DFT results

| Compound | Symmetry | Functional | Result |
|---|---|---|---|
| Y<sub>4</sub>CSe<sub>3</sub> | No. 139 | r2SCAN | Y–C nearest-neighbor distance 2.40 angstrom; Y–Se nearest-neighbor distance 2.81 angstrom |
| Al4SnS7 | Pmn21 | r2SCAN | electric field gradient (EFG) V<sub>zz</sub> at tin nuclei -13.9 ×10²¹ V/m²; η<sub>Q</sub>(Sn) 0.43 |